Computed values

According to DFT-r2SCAN, rhombohedral yttrium titanium germanide YTi6Ge4 [R-3m, rhombohedral] has a spin wave (SW) bandwidth W_SW of 423 meV.
According to DFT-r2SCAN, tetragonal intermetallic Ni2IrPt [P4/mmm, tetragonal] has a spin wave (SW) bandwidth W_SW of 194 meV.